Computed values

| Crystal | Space group | Method | Harmonic heat capacity at 298 K by r2SCAN [J/(mol K)] |
|---|---|---|---|
| La2WN3 | Immm | r2SCAN, harmonic, at constant volume | 125.4 |